Calculated properties

compound & functional & G_Hill [GPa] & isotropic Young's modulus in the Voigt–Reuss–Hill (VRH) scheme [GPa] & second-order elastic constant C11 [GPa] & second-order elastic constant C12 [GPa] & second-order elastic constant C44 [GPa] \\
\hline
B3 aluminum monophosphide & PBEsol & 46.01 & 117.3 & 127.9 & 66.05 & 60.04 \\